Q: What does rev-vdW-DF2 give for tetragonal WPBi in I4/mmm, no. 139?
A: The conventional cell volume is 245.0 Å³ and the number of atoms in the cell is 12.

Q: What does r2SCAN+rVV10 give for GeBPO5 in Pmmn?
A: The unit cell volume is 238.2 Å³ and the number of atoms in the cell is 16.

Task: estimate the DFT (PBEsol) result for cubic CeAu2Cd in Fm-3m, no. 225.
Answer: unit cell volume 339.5 Å³ and number of atoms in the cell 16

Task: estimate the r2SCAN meta-GGA result for orthorhombic LiYbInPb in Pmmm, no. 47.
Answer: unit cell volume (Z = 1) 98.84 Å³

Q: What does vdW-DF-cx give for BaZnInGa2 in Imm2?
A: The volume of the unit cell (10 atoms) is 237.2 Å³.

Q: What does rev-vdW-DF2 give for hexagonal B2NP in P-6m2, no. 187?
A: The unit cell volume (4 atoms) is 49.12 Å³ and the volume per atom is 12.28 Å³.

Q: What does DFT (PBEsol) give for tetragonal V5Se4 in I4/m, no. 87?
A: The cell volume V (Z = 2) is 275.8 Å³ and the volume per atom is 15.32 Å³.

Task: estimate the r2SCAN+D3(BJ) result for monoclinic C12F8N4S2 in C2/m, no. 12.
Answer: cell volume 658.5 Å³, number of atoms in the cell 52 and volume per atom 12.66 Å³

Q: What does SevenNet-0 (machine-learned potential) give for rhombohedral Sc4Co3 in R-3m, no. 166?
A: The conventional cell volume (hexagonal axes) is 362.7 Å³, the number of formula units Z is 3 and the volume per atom is 17.27 Å³.

Q: What does r2SCAN meta-GGA give for Ca3Pd7Ge4 in C2/m?
A: The cell volume V (Z = 2) is 501.8 Å³.

Task: estimate the DFT (PBEsol) result for Hf3TiCN2 in I4mm.
Answer: cell volume 178.4 Å³ and number of atoms in the cell 14

Q: What does DFT (PBE) give for NaCl-type ScAs?
A: The volume of the unit cell (Z = 4) is 164.7 Å³.

Task: estimate the PBEsol+D3(BJ) result for monoclinic Cs3RbAu2As2 in Pm, no. 6.
Answer: unit cell volume 247.2 Å³ and number of atoms in the cell 8

Task: estimate the r2SCAN meta-GGA result for SrCaAg2P2 in P-3m1.
Answer: volume of the unit cell 132.4 Å³ and number of atoms in the cell 6

Q: What does r2SCAN meta-GGA give for orthorhombic Ti4C3O in Cmmm, no. 65?
A: The cell volume is 160.3 Å³ and the number of formula units Z is 2.

Task: estimate the AM05 result for Ti in Fm-3m.
Answer: unit cell volume 66.62 Å³, number of atoms in the cell 4 and volume per atom 16.65 Å³